formula & space group & functional & result & lab value \\
\hline
LiCa2Al3 & R-3m & r²SCAN & mass density 2.13 g/cc; energy above the lowest-energy combination of other phases 6 meV per atom; cohesive energy 3.03 eV per atom; DOS at the Fermi level 0.54 per eV per atom & - \\
β-GaS & P63/mmc & r2SCAN+rVV10 & mass density 3.93 g/cc; energy above the lowest-energy combination of other phases -91 meV per atom; cohesive energy 3.83 eV per atom & density 3.86 g/cm³ (hexagonal (lamellar)) \\